Computed values

* TiVMnFe [P4mm]: r²SCAN free-carrier plasma frequency 4.82 eV, √⟨v_F²⟩ 4.54 ×10⁵ m/s, resistivity–mean free path product (ρλ) 10.8 ×10⁻¹⁶ Ω m², min. plasma freq. 4.62 eV, ħω_p (max) 5.20 eV, ρλ product along the best axis 10.2 ×10⁻¹⁶ Ω m²
* ordered Ca2In0.5Al0.5 [C2/c, no. 15]: r²SCAN free-carrier plasma frequency 2.52 eV, √⟨v_F²⟩ 4.52 ×10⁵ m/s, resistivity–mean free path product (ρλ) 40.2 ×10⁻¹⁶ Ω m², min. plasma freq. 0.67 eV, ħω_p (max) 4.25 eV, ρλ product along the best axis 14.7 ×10⁻¹⁶ Ω m²
* AlMg2La [Cmcm, no. 63]: r²SCAN free-carrier plasma frequency 2.23 eV, √⟨v_F²⟩ 3.92 ×10⁵ m/s, resistivity–mean free path product (ρλ) 40.7 ×10⁻¹⁶ Ω m², min. plasma freq. 2.12 eV, ħω_p (max) 2.33 eV, ρλ product along the best axis 37.5 ×10⁻¹⁶ Ω m²
* Co2CaSiP [I4mm, no. 107]: r²SCAN free-carrier plasma frequency 3.45 eV, √⟨v_F²⟩ 3.72 ×10⁵ m/s, resistivity–mean free path product (ρλ) 16.1 ×10⁻¹⁶ Ω m², min. plasma freq. 3.31 eV, ħω_p (max) 3.73 eV, ρλ product along the best axis 15.1 ×10⁻¹⁶ Ω m²
* Cd2Re2O7 [Fd-3m]: r²SCAN free-carrier plasma frequency 0.90 eV, √⟨v_F²⟩ 1.32 ×10⁵ m/s, resistivity–mean free path product (ρλ) 84.8 ×10⁻¹⁶ Ω m²
* Y2Ag2Si3 [Cmcm]: r²SCAN free-carrier plasma frequency 2.83 eV, √⟨v_F²⟩ 4.89 ×10⁵ m/s, resistivity–mean free path product (ρλ) 32.7 ×10⁻¹⁶ Ω m², min. plasma freq. 1.97 eV, ħω_p (max) 3.19 eV, ρλ product along the best axis 26.0 ×10⁻¹⁶ Ω m²
* Pd2La6C [P21/c, no. 14]: r²SCAN free-carrier plasma frequency 1.63 eV, √⟨v_F²⟩ 1.81 ×10⁵ m/s, resistivity–mean free path product (ρλ) 36.4 ×10⁻¹⁶ Ω m², min. plasma freq. 1.53 eV, ħω_p (max) 1.70 eV, ρλ product along the best axis 32.6 ×10⁻¹⁶ Ω m²
* GaSc3O [Pm-3m, no. 221]: r²SCAN free-carrier plasma frequency 3.64 eV, √⟨v_F²⟩ 3.75 ×10⁵ m/s, resistivity–mean free path product (ρλ) 14.2 ×10⁻¹⁶ Ω m²
* Zn2Y3 [P4/mmm, no. 123]: r²SCAN free-carrier plasma frequency 2.57 eV, √⟨v_F²⟩ 2.47 ×10⁵ m/s, resistivity–mean free path product (ρλ) 20.9 ×10⁻¹⁶ Ω m², min. plasma freq. 1.52 eV, ħω_p (max) 2.96 eV, ρλ product along the best axis 16.5 ×10⁻¹⁶ Ω m²
* Nb3Ti7 [Immm, no. 71]: r²SCAN free-carrier plasma frequency 3.11 eV, √⟨v_F²⟩ 2.30 ×10⁵ m/s, resistivity–mean free path product (ρλ) 12.8 ×10⁻¹⁶ Ω m², min. plasma freq. 3.07 eV, ħω_p (max) 3.16 eV, ρλ product along the best axis 11.8 ×10⁻¹⁶ Ω m²
* GaRhCoTa [F-43m, no. 216]: r²SCAN free-carrier plasma frequency 1.44 eV, √⟨v_F²⟩ 2.75 ×10⁵ m/s, resistivity–mean free path product (ρλ) 66.0 ×10⁻¹⁶ Ω m², degree of spin polarization of the current 100 %
* Ca5P9 [Fdd2, no. 43]: r²SCAN free-carrier plasma frequency 1.16 eV, √⟨v_F²⟩ 1.91 ×10⁵ m/s, resistivity–mean free path product (ρλ) 76.8 ×10⁻¹⁶ Ω m², min. plasma freq. 0.87 eV, ħω_p (max) 1.53 eV, ρλ product along the best axis 47.1 ×10⁻¹⁶ Ω m²
* Ni12La2Si7 [P-6, no. 174]: r²SCAN free-carrier plasma frequency 2.26 eV, √⟨v_F²⟩ 2.58 ×10⁵ m/s, resistivity–mean free path product (ρλ) 26.1 ×10⁻¹⁶ Ω m², min. plasma freq. 1.35 eV, ħω_p (max) 3.41 eV, ρλ product along the best axis 11.9 ×10⁻¹⁶ Ω m²
* GaCa2Ge [P21/m, no. 11]: r²SCAN free-carrier plasma frequency 2.57 eV, √⟨v_F²⟩ 4.19 ×10⁵ m/s, resistivity–mean free path product (ρλ) 33.3 ×10⁻¹⁶ Ω m², min. plasma freq. 1.60 eV, ħω_p (max) 3.27 eV, ρλ product along the best axis 22.8 ×10⁻¹⁶ Ω m²
* L12 Ir3Hf: r²SCAN free-carrier plasma frequency 5.93 eV, √⟨v_F²⟩ 5.53 ×10⁵ m/s, resistivity–mean free path product (ρλ) 8.28 ×10⁻¹⁶ Ω m²
* La2RhPt3P4 [P-4m2]: r²SCAN free-carrier plasma frequency 2.97 eV, √⟨v_F²⟩ 4.37 ×10⁵ m/s, resistivity–mean free path product (ρλ) 29.2 ×10⁻¹⁶ Ω m², min. plasma freq. 2.70 eV, ħω_p (max) 3.10 eV, ρλ product along the best axis 25.3 ×10⁻¹⁶ Ω m²
* ScY3Sr3S8 [R-3m, no. 166]: r²SCAN free-carrier plasma frequency 3.15 eV, √⟨v_F²⟩ 5.92 ×10⁵ m/s, resistivity–mean free path product (ρλ) 29.7 ×10⁻¹⁶ Ω m², min. plasma freq. 2.96 eV, ħω_p (max) 3.24 eV, ρλ product along the best axis 28.9 ×10⁻¹⁶ Ω m²
* Be8Re3W [P3m1, no. 156]: r²SCAN free-carrier plasma frequency 5.06 eV, √⟨v_F²⟩ 6.36 ×10⁵ m/s, resistivity–mean free path product (ρλ) 12.7 ×10⁻¹⁶ Ω m², min. plasma freq. 4.59 eV, ħω_p (max) 5.88 eV, ρλ product along the best axis 9.86 ×10⁻¹⁶ Ω m²
* Ga5Zn [P4/mmm, no. 123]: r²SCAN free-carrier plasma frequency 10.75 eV, √⟨v_F²⟩ 15.9 ×10⁵ m/s, resistivity–mean free path product (ρλ) 7.14 ×10⁻¹⁶ Ω m², min. plasma freq. 10.07 eV, ħω_p (max) 11.07 eV, ρλ product along the best axis 6.79 ×10⁻¹⁶ Ω m²
* MoCrRh4 [Amm2]: r²SCAN free-carrier plasma frequency 3.71 eV, √⟨v_F²⟩ 2.90 ×10⁵ m/s, resistivity–mean free path product (ρλ) 11.5 ×10⁻¹⁶ Ω m², min. plasma freq. 2.42 eV, ħω_p (max) 5.02 eV, ρλ product along the best axis 7.09 ×10⁻¹⁶ Ω m²
* YbK3At6 [C2, no. 5]: r²SCAN+rVV10 free-carrier plasma frequency 0.34 eV, √⟨v_F²⟩ 0.88 ×10⁵ m/s, resistivity–mean free path product (ρλ) 446 ×10⁻¹⁶ Ω m², min. plasma freq. 0.18 eV, ħω_p (max) 0.48 eV, ρλ product along the best axis 245 ×10⁻¹⁶ Ω m²
* Cu2BaP2 [I4/mmm, no. 139]: r²SCAN free-carrier plasma frequency 2.32 eV, √⟨v_F²⟩ 5.52 ×10⁵ m/s, resistivity–mean free path product (ρλ) 52.6 ×10⁻¹⁶ Ω m², min. plasma freq. 1.92 eV, ħω_p (max) 2.49 eV, ρλ product along the best axis 47.3 ×10⁻¹⁶ Ω m²
* Bi5Cu2O12 [C2/m]: r²SCAN+U free-carrier plasma frequency 1.04 eV, √⟨v_F²⟩ 1.57 ×10⁵ m/s, resistivity–mean free path product (ρλ) 77.4 ×10⁻¹⁶ Ω m², min. plasma freq. 0.82 eV, ħω_p (max) 1.26 eV, ρλ product along the best axis 53.9 ×10⁻¹⁶ Ω m²
* Ag5Cu2 [C2/m, no. 12]: r²SCAN free-carrier plasma frequency 8.28 eV, √⟨v_F²⟩ 12.3 ×10⁵ m/s, resistivity–mean free path product (ρλ) 9.14 ×10⁻¹⁶ Ω m², min. plasma freq. 8.18 eV, ħω_p (max) 8.47 eV, ρλ product along the best axis 8.87 ×10⁻¹⁶ Ω m²